Computed values

r²SCAN run on NpSbS (P4/nmm, tetragonal) finished: volume = 24.9 Å³/atom
r2SCAN+rVV10 run on Na₃Tl₂InI₆ (C2/m, monoclinic) finished: mean Bader basin volume (Na) = 10.4 Å³, mean Bader basin volume (Tl) = 33.3 Å³, mean Bader basin volume (In) = 32.4 Å³, mean Bader basin volume (I) = 52.7 Å³
rev-vdW-DF2 run on Cu₂SnTe₃ (P2₁/m, monoclinic) finished: mean distance from the Sn site to its 10 nearest neighbours = 3.192 Å
r²SCAN run on Y₂PdAg (P4/mmm, tetragonal) finished: volume = 22.6 Å³/atom
r2SCAN+SOC run on Ga₂TeSe₄ (I4/m, tetragonal) finished: undoped Seebeck coefficient (900 K) = -446 μV/K
GGA-PBEsol run on YNiAl₄Ge₂(11-20) slab (R-3m, rhombohedral), slab thickness = 10.2 Å finished: density of states within about 0.2 eV of the Fermi level = 0.331 states/eV per atom
r²SCAN run on SrTa₂O₆ (P-31m, trigonal) finished: bulk modulus = 105 GPa
r²SCAN run on Ti₃NiRh₂GaAl₂ (Amm2, orthorhombic) finished: bulk modulus = 171 GPa
r2SCAN+rVV10 run on SrGa₂Se₂S₂ (Cccm, orthorhombic) finished: nearest neighbours (Ga–S) = 2.27 Å, nearest neighbours (Ga–Se) = 2.41 Å, nearest neighbours (Sr–S) = 3.16 Å
r²SCAN run on zincite (ZnO), complex of gallium replacing zinc and a hydrogen interstitial defect finished: binding energy (positive if they attract) (Ga_Zn(+1) + H_i(+1) → Ga_Zn–H_i(+2)) = -0.52 eV
r²SCAN run on AgCrUS₄ (Imma, orthorhombic) finished: field gradient Vzz (Ag) = -5.19 ×10²¹ V/m², field gradient's asymmetry (Ag) = 0.42, field gradient Vzz (Cr) = -1.84 ×10²¹ V/m², field gradient's asymmetry (Cr) = 0.13, quadrupole coupling size (Cr) = 6.67 MHz, highest NQR line (Cr) = 3.34 MHz
HISS run on La2CoPtO6 (P21/c), (010) surface, 11.6 Å film (remark: doubtful: it includes the strain energy of another functional's geometry) finished: surface energy = 1.73 J/m2
r²SCAN run on CaAgIn (P-62m) finished: formation energy = -0.44 eV/atom
r2SCAN with HSE06 band edges run on CuNbS₃ (Pnma, orthorhombic), vanadium replacing niobium, in the growth regime where the defect forms most readily finished: formation energy with Fermi level at valence band top (charge +2) = 1.10 eV, formation energy with Fermi level at valence band top (charge +1) = 1.37 eV, formation energy with Fermi level at valence band top (charge 0) = 0.60 eV, formation energy with Fermi level at valence band top (charge -1) = 1.33 eV
r2SCAN+U run on CuMnCrO₄ (Imma, orthorhombic) finished: calculated least direct gap = 0.44 eV
r2SCAN+rVV10 shifted to the HSE06 gap run on CaMg(HAsO₄)₂·2H₂O (P-1, triclinic) finished: onset of direct absorption at 1 per μm = 6.44 eV, calculated onset above band gap = 0.28 eV, onset of direct absorption at 10 per μm = 7.13 eV, direct absorption at 589 nm = 0.00 per μm, efficiency of an ideal solar cell 0.5 μm thick by direct absorption = 0.0 %
r2SCAN+rVV10 run on Y₂GeCl₂ (P-3m1, trigonal) finished: energy above hull = 0.0 meV/atom, cohesive energy = 5.04 eV/atom, density = 4.07 g/cm³
r²SCAN run on Sc₃Ir₂Pt (P4/mmm, tetragonal) finished: reflectance (450 nm) = 30 %, reflectance (550 nm) = 51 %, reflectance (633 nm) = 64 %, reflectance (650 nm) = 66 %
r2SCAN+rVV10 run on film of fcc Pt(100) on cubic CsCl(110) (remark: this method failed a lab check: work of separation) finished: work of separation = 0.683 J/m²
r²SCAN run on CeTcAsN (P4/nmm) finished: quadrupole coupling size (As) = 29.8 MHz, highest NQR line (As) = 14.9 MHz, field gradient Vzz (N) = 0.57 ×10²¹ V/m², field gradient's asymmetry (N) = 0.00, quadrupole coupling size (N) = 0.281 MHz, highest NQR line (N) = 0.211 MHz
r²SCAN run on GaSnO(BO₃) (Pnma, orthorhombic) finished: energy above hull = 0.0 meV/atom, cohesive energy = 5.47 eV/atom, density = 5.17 g/cm³, formation energy with spin-orbit coupling = -2.088 eV/atom
r2SCAN+U run on ScInCrF₆ (C2, monoclinic) finished: Curie Weiss temperature = 0.52 K
r²SCAN run on AlGeO3 (P-31m) finished: electronic permittivity by r2SCAN = 3.30
r2SCAN+U run on K₂CoO₂ (P2₁/c, monoclinic) finished: shear modulus = 13.7 GPa, Young's modulus = 36.5 GPa, Poisson ratio = 0.33, density = 2.95 g/cm³, hydrostatic bulk modulus = 34.3 GPa, universal anisotropy index = 0.51
r²SCAN run on TiMnPt₂ (P4/mmm, tetragonal) finished: absorption of a small sphere in water (400 to 700 nm) = 10 μm²/μm³, absorption of a small sphere in water (700 to 1350 nm) = 3.0 μm²/μm³
r2SCAN+rVV10 run on NdCuTe2 (P21/c) finished: volume = 27.0 Å³/atom
r2SCAN, of the electrons alone, at long wavelengths run on KNaNb2O6 (R3) finished: birefringence = 0.092, refractive index = 2.198; vs lab value: Na0.5K0.5NbO3 (alloy, Amm2): refractive index 2.247 (film, at 670 nm, in the basal plane, 298 K, waveguide refractometry)
GW (G0W0@HSE06) run on t-Se finished: calculated band gap = 1.91 eV; vs lab value: band gap 1.87 eV (trigonal)
r²SCAN run on Co₂NiPtAl₄ (R-3m, rhombohedral) finished: log moment slope with log volume = 1.13, hydrostatic bulk modulus = 176 GPa
r²SCAN run on Hf₆C₅ (C2/m, monoclinic) finished: colour CIELAB (L*) = 72, colour CIELAB (a*) = -1, colour CIELAB (b*) = 0.00, colour CIELAB (C*) = 1
optB86b-vdW run on C₁₃H₁₀N₄O₅ (C2, monoclinic), ε_biax = +3% in the (010) plane finished: calculated smallest direct gap = 2.000 eV
HSE06+SOC run on Rb₃(B₁₂H₁₂)Cl (R-3m, rhombohedral), CB electrons finished: highest power factor over relaxation time (with a coefficient of at least 100 microvolt per K, 600 K) = 7.7 ×10¹⁰ W/(m K² s), highest power factor over relaxation time (with a coefficient of at least 100 microvolt per K, 900 K) = 16 ×10¹⁰ W/(m K² s)